r2SCAN predicts that Ba3CdO4 (Pm-3m) (remark: doubtful: it includes the strain energy of another functional's geometry) has a CdO–BaO mixing energy (Fm-3m endmembers as reference) of 132.9 meV/atom.